Calculated properties

formula & symmetry & case & theory & remark & result \\
\hline
YNi$_3$Al$_9$ & R32, #155 & - & r²SCAN & - & Y 4d PDOS at E$_F$ (states/eV/Y atom) 0.42; Ni 3d PDOS at E$_F$ (states/eV/Ni atom) 0.15; Al 3p PDOS at E$_F$ (states/eV/Al atom) 0.12 \\
Ho$_4$RhIn & F$\bar{4}$3m, #216 & - & r²SCAN & - & number of interstitial electrons per formula unit 0.03 \\
MgSeF & C2/m, #12 & - & r²SCAN & - & mean first-shell distance at the Se site 2.411 angstrom \\
Ga$_4$As$_3$P & P$\bar{4}$3m, #215 & - & r²SCAN & - & magnetic moment 0.00 μB per atom \\
BiS$_2$ & C2/m, #12 & - & r2SCAN+SOC & The undoped crystal's own electrons and holes change the coefficient by 10 μV/K or more up to 10¹⁸ per cm³ at 900 K, and the second set's often at heavier doping and lower temperature too. Those values hang on the gap, and on giving electrons and holes the same relaxation time. r2SCAN usually makes a gap too narrow. HSE06 gives these bands a gap of 1.23 eV & intrinsic S at 600 K 109 μV/K; intrinsic S at 900 K 113 μV/K \\
CoPdAs & P4/nmm, #129 & - & r²SCAN & - & dip position in the reflection spectrum 400 nm; reflectance at the dip minimum 43 % \\
BeZnSi2As4 & I-4 & - & HSE06+SOC & - & electrical conductivity per relaxation time σ/τ of the undoped material at 900 K 0.00037 ×10¹⁸ per Ω m s \\
La$_2$Rh$_5$C$_3$ & P4/mbm, #127 & - & r²SCAN & - & K$_0$ 168 GPa \\
Nb$_3$O$_4$N$_2$ & P4$_2$/n, #86 & - & r²SCAN & - & mean atomic volume 11.9 Å3/atom \\
RuIr$_2$O$_7$ & P$\bar{1}$, #2 & - & r2SCAN+rVV10 & - & ΔH$_f$ -0.95 eV/atom \\
SrPdBi & I4$_1$md, #109 & - & r2SCAN+rVV10 & - & DOS at the Fermi level (SOC included) 0.39 per eV per atom \\
Sc$_3$Hf$_4$N$_8$ & C2/m, #12 & neutral nitrogen vacancy defect (VN), in the nitrogen-rich limit & r²SCAN & - & formation enthalpy 3.04 eV \\
TiMn$_2$Ga$_3$ & Cmmm, #65 & - & r²SCAN & - & magnetic moment 0.00 μB per atom \\
Cu$_2$SnS$_3$ & Cmc2$_1$, #36 & hole carriers & r2SCAN+SOC & The undoped crystal's own electrons and holes change the coefficient by 10 μV/K or more up to 10¹⁹ per cm³ at 300 K, up to 10²⁰ at 600 K and up to 10²⁰ at 900 K, and the second set's often at heavier doping and lower temperature too. Those values, of which some even have their sign reversed, hang on the gap, and on giving electrons and holes the same relaxation time. r2SCAN usually makes a gap too narrow. HSE06 gives these bands a gap of 0.70 eV & thermoelectric power (TEP) at 900 K with doping of 1e+18 per cubic centimetre -62 μV/K; thermoelectric power (TEP) at 900 K with doping of 1e+19 per cubic centimetre -44 μV/K; thermoelectric power (TEP) at 900 K with doping of 1e+20 per cubic centimetre 131 μV/K; thermoelectric power (TEP) at 900 K with doping of 1e+21 per cubic centimetre 174 μV/K \\
PdSbTe$_4$ & P2/m, #10 & - & r2SCAN+rVV10 & - & stiffness matrix element C$_{46}$ -10.4 GPa \\
GeAsSe & Pnna, #52 & selenium-site phosphorus (PSe) & HSE06 & - & free-to-bound emission linewidth at 300 K (hole capture in charge state -1) 0.25 eV \\
film of NiAl(110) on SnO$_2$(101) & - & - & r2SCAN+rVV10 & the interface didn't stay intact & interfacial spacing d 1.01 angstrom \\
K$_2$SbO$_2$(PO$_4$) & Pnma, #62 & - & r²SCAN & - & average electron effective mass 0.68 mₑ \\
La3YO6 & R-3 & - & r2SCAN with HSE06 band edges & only lower bounds & Fermi-level limit for hole doping measured upward from the top of the valence band 0.76 eV; n-type Fermi-level limit below the conduction band edge 0.13 eV \\
Sn$_9$Bi$_6$OSe$_2$(001) surface & Cm, #8 & - & r²SCAN & - & γ$_{surf}$ 0.27 J/m² \\
IrCo$_8$ & I4/mmm, #139 & at 8 GPa & r²SCAN & - & electronic density of states near the Fermi level (within about 0.2 eV) 0.792 states/eV per atom; near-E$_F$ spin polarization -68.71 %; maximum spin magnetic moment on a single atom 1.980 μ_B \\
RbUMoO$_6$ & Imma, #74 & - & r2SCAN+U & - & energy above the convex hull 105 meV atom⁻¹; mass density 5.59 g/cm3 \\
Ca2Ir4ZnP3 & P-4m2 & - & r²SCAN & - & shear modulus 61.2 GPa; modulus of elasticity in tension 164 GPa; ν 0.34; mass density 10.3 g/cm3; inverse volume compressibility 173 GPa; A$_U$ 0.12 \\
KBa2BiO5 & Immm & -0.5% biaxial strain in the (010) plane & r²SCAN & doubtful & directionally averaged hole effective mass (harmonic mean) 1.842 mₑ \\
Rh$_2$IrGa$_3$ & P4/mmm, #123 & Ir-193 Moessbauer spectrometry & r²SCAN & - & chemical isomer shift of Ir relative to iridium metal -1.27 mm/s \\
black dioptase (CuSiO3) & R-3 & neutral O vacancy, site 18f at 0.02 0.72 0.43, O-rich & r²SCAN & - & formation enthalpy 4.55 eV \\
Ca$_3$MgPt$_3$ & Cmcm, #63 & - & r²SCAN & - & bare Drude plasma energy 3.63 eV; minimum unscreened plasma energy over polarizations 3.34 eV; lowest plasmon energy 8.40 eV; plasmonic quality factor −ε$_1$/ε$_2$ at 633 nm 0.31; solar absorptivity of the opaque material 44 %; visible light transmittance of a 10 nm film 46 % \\
Rb$_2$AgHg$_2$Cl$_8$ & C2/m, #12 & - & r2SCAN+rVV10 & - & mean atomic volume 27.1 Å3/atom \\
Sc$_2$FePdC & P4/mmm, #123 & - & r²SCAN & - & Sc 3d PDOS at E$_F$ (states/eV/Sc atom) 0.78; Fe 3d PDOS at E$_F$ (states/eV/Fe atom) 0.73; Pd 4d PDOS at E$_F$ (states/eV/Pd atom) 0.19; C 2p PDOS at E$_F$ (states/eV/C atom) 0.13 \\
CaNb$_2$O$_4$ & Pbcm, #57 & - & r2SCAN+SOC & - & intrinsic S at 900 K 273 μV/K \\
Tl2Zn(SeO4)2·6H2O & P21/c & - & HSE06 & - & theoretical bandgap 5.43 eV \\
LaAu$_2$AgZn$_2$ & P$\bar{3}$m1, #164 & fixed SrAu$_2$AgZn$_2$ cell & PBEsol+D3 & - & electronic density of states near the Fermi level (within about 0.2 eV) 0.528 states/eV per atom \\